Calculations on NiFe<sub>8</sub> [C2/m, no. 12] with r²SCAN yield an incompressibility of 186 GPa.

Calculations on Ti3PdZn2 [Pmmm] with r²SCAN (remark: metallic, and in good metals electrons carry most of the heat) yield a B/G of 2.27, a P-wave velocity V<sub>P</sub> of 5.46 km/s, a shear-wave speed c<sub>s</sub> of 2.88 km/s, a mean acoustic wave velocity of 3.22 km/s, a Debye characteristic temperature of 385 K and a theoretical minimum κ<sub>L</sub> of 1.0 W/mK.

With r2SCAN+U, we obtain for FeAs<sub>3</sub>O<sub>9</sub> [Cc, no. 9] an elastic modulus c<sub>46</sub> of 0.4 GPa.

Calculations on SiGeS4 [I-4] (1 + 1 superlattice) with MGGAC yield a hole eff. mass (directional harmonic avg.) of 1.290 m0.

Calculations on WCo<sub>3</sub>N<sub>5</sub> [P3m1, no. 156] with r²SCAN yield a density of 7.65 g cm⁻³, an energy relative to the most stable decomposition products of 122 meV/atom, an atomization energy per atom of 5.16 eV/atom and a density of states at the Fermi level of 0.29 per eV per atom.

Calculations on AlInN<sub>2</sub> [Pna2<sub>1</sub>, no. 33] with r²SCAN yield a main Raman peak position of 592 cm⁻¹, a Raman peak area percent (strongest line) of 38, a scattering efficiency of the most intense Raman band of 250 ×10⁻⁹ per cm per sr, a spectrally integrated Raman efficiency (all bands) of 650 ×10⁻⁹ per cm per sr and an average ion-clamped dielectric constant of 5.49.

Calculations on MnMg<sub>2</sub>TeO<sub>6</sub> [R3, no. 146] with HSE yield a calculated smallest valence-to-conduction band separation at the same k-point of 3.01 eV and a bandgap calculated with spin–orbit coupling (SOC) of 3.01 eV.

Calculations on hexagonal WC(11-20) covered by rhombohedral Ti<sub>2</sub>O<sub>3</sub>(01-12) with r2SCAN+rVV10 yield an ideal work of separation of 3.26 J m-2, a shortest interfacial contact distance of 2.03 Å and a work function of Ti<sub>2</sub>O<sub>3</sub> minus that of WC of -1.78 eV.

With r²SCAN, we obtain for RuAs<sub>12</sub>O<sub>20</sub> [I23, no. 197] a net spin moment of 0.0 Bohr magnetons per atom.

With r2SCAN with HSE06 band edges, we obtain for interstitial H in TbBi2O4Br [P4/mmm] (remark: 4f levels left out) a (+/0) thermodynamic transition level above the valence band edge of 2.27 eV and a (+/0) thermodynamic transition level below the conduction band edge of 0.01 eV.

Calculations on Pd3Au2Cd [P4/nmm] with r²SCAN yield an incompressibility of 153 GPa.

With r²SCAN, we obtain for ZnNi<sub>12</sub>B<sub>5</sub> [Immm, no. 71] an imaginary dielectric function ε<sub>2</sub> (interband only) at 0.5 eV of 116, an imaginary dielectric function ε<sub>2</sub> (interband only) at 0.75 eV of 84, an imaginary dielectric function ε<sub>2</sub> (interband only) at 1 eV of 50, an imaginary dielectric function ε<sub>2</sub> (interband only) at 1.25 eV of 37, an imaginary dielectric function ε<sub>2</sub> (interband only) at 1.5 eV of 31 and an imaginary dielectric function ε<sub>2</sub> (interband only) at 2 eV of 22.

Calculations on La<sub>2</sub>SrO<sub>4</sub> [Pnma, no. 62] with r²SCAN yield an electron polaron coupling constant α of 3.57, an e⁻ polaron binding energy of 214 meV, a m*<sub>pol</sub> (electron) of 2.7 m0 and an averaged LO-phonon energy E<sub>LO</sub> of 57 meV.

With r2SCAN+rVV10, we obtain for Sn<sub>5</sub>TlBr<sub>12</sub> [C2/m, no. 12] a J<sub>s</sub> of 0.019 T and a spin polarization of the density of states at the Fermi level of -79 %.

With r2SCAN+rVV10, we obtain for ThCaK<sub>2</sub>Se<sub>4</sub> [P2/m, no. 10] (T/K = 600) an a-axis lattice thermal conductivity of 1.2 W/mK, a b-axis lattice thermal conductivity of 1.9 W/mK and a lattice thermal conductivity along [001] of 0.91 W/mK.

With r2SCAN+rVV10, we obtain for Bi<sub>2</sub>TbNa<sub>3</sub>Se<sub>6</sub> [C2/m, no. 12] a heat of formation of -1.2 eV/atom.

Calculations on Hg<sub>2</sub>TeS [P-4m2, no. 115] with r2SCAN+rVV10 yield a Bader volume averaged over Hg sites of 27.5 Å3, a Bader volume averaged over Te sites of 37.8 Å3 and a Bader volume averaged over S sites of 27.2 Å3.

Calculations on RuWTa<sub>2</sub>Hf<sub>2</sub> [Pmm2, no. 25] (superlattice with 2/2 periodicity) with r²SCAN yield a density of 15.62 g cm⁻³, an average nearest-neighbor distance ⟨d<sub>NN</sub>⟩ of 2.779 Å, an a of 3.244 Å, a cell length b of 10.09 Å, a lattice parameter c of 6.522 Å and an avg. distance from Ta to its 14 NNs of 3.035 Å.

With r²SCAN, we obtain for Ba2PtAuAl4 [Amm2] a Re(ε) at 633 nm of -2.6 and an imaginary permittivity ε″ at 633 nm of 12.

With r2SCAN + spin-orbit coupling, we obtain for Ni3Cu [P63/mmc] a Ni orbital moment for magnetization along the c axis of 0.044 μB and an orbital moment per Ni atom (M ∥ a) of 0.044 μB.

With r²SCAN, we obtain for L21 InTiNi<sub>2</sub> a Ni–In nearest-neighbor distance of 2.63 Å and a Ni–Ti nearest-neighbor distance of 2.63 Å.

Calculations on CaNi2AlGa [I-4m2] with HSE (remark: doubtful: it includes the strain energy of another functional's geometry) yield a heat of formation of -0.4 eV/atom.

With r2SCAN+U, we obtain for Mn<sub>3</sub>Zn<sub>2</sub>LiO<sub>8</sub> [C2/m, no. 12] a net spin moment of 0.7 Bohr magnetons per atom.

Calculations on Ce(HPO3)2 [P-3m1] with r2SCAN+rVV10 yield a number of 3p electrons per phosphorus atom in filled states of 1.4, a centroid of the occupied P 3p PDOS (E<sub>VBM</sub> = 0) of -4.95 eV, a number of 2p electrons per oxygen atom in filled states of 4.9 and a centroid of the occupied O 2p PDOS (E<sub>VBM</sub> = 0) of -2.38 eV.

Calculations on LaCa<sub>4</sub>Sr [P4/mmm, no. 123] with r²SCAN yield a J<sub>s</sub> of 0.087 T and a spin polarization of the density of states at the Fermi level of -17 %.

Calculations on GaCd<sub>2</sub>NaSe<sub>2</sub>S<sub>2</sub> [Fmm2, no. 42] with HSE yield a calculated energy gap of 2.4 eV.

With LDA, we obtain for Mo<sub>8</sub>Nb<sub>2</sub>Ta [C2/m, no. 12] (remark: doubtful: it includes the strain energy of another functional's geometry) a heat of formation of -0.1 eV/atom.

Calculations on a vacancy on the barium sublattice (VBa) in PtLa<sub>2</sub>BaO<sub>5</sub> [P4/mbm, no. 127] with r2SCAN with HSE06 band edges (remark: further charges may be stable) yield a ZPL position for electron capture by a center of charge -1 of 3.00 eV, a Franck-Condon shift d<sub>FC</sub> for capture of an electron by a center of charge -1 of 0.59 eV, a mean phonon energy of the q → q − 1 electron-capture transition with q = -1 of 72 meV, a lower bound on the Huang–Rhys factor S for electron capture in charge state -1 of 8.2, a classical barrier height E<sub>b</sub> for radiationless electron capture at defect charge -1 of 2.43 eV and a free-to-bound emission peak (radiative electron capture, initial q = -1) of 2.41 eV.

With r²SCAN, we obtain for Au8In2Ga [Immm] an electric field gradient V<sub>zz</sub> at In of -9.11 ×10²¹ V/m², an EFG asymmetry parameter η at the In site of 0.08, a magnitude of the In quadrupole coupling constant of 170 MHz, a highest pure quadrupole resonance frequency of indium of 28.3 MHz, an electric field gradient V<sub>zz</sub> at Ga of 8.02 ×10²¹ V/m² and an EFG asymmetry parameter η at the Ga site of 0.60.

Calculations on Zn<sub>4</sub>Ag<sub>8</sub>Ca [I4/mmm, no. 139] with r²SCAN yield a phonon energy at 50% accumulation of the 77 K electrical resistivity of 9.8 meV.

With r²SCAN, we obtain for TaRu<sub>2</sub>Ge [I4/mmm, no. 139] a partial DOS of Ru 4d states at E<sub>F</sub> per eV and Ru atom of 0.41, a partial DOS of Ta 5d states at E<sub>F</sub> per eV and Ta atom of 0.28, a partial DOS of Ge 4s states at E<sub>F</sub> per eV and Ge atom of 0.024 and a partial DOS of Ge 4p states at E<sub>F</sub> per eV and Ge atom of 0.13.

Calculations on K2NaBP2 [C2/m] with r2SCAN+rVV10 yield a shear elastic modulus of 10.0 GPa, a modulus of elasticity of 26.1 GPa, a Poisson ratio (ν) of 0.31, a density of 1.81 g cm⁻³, an incompressibility K of 22.9 GPa and a universal anisotropy factor A<sub>U</sub> of 1.1.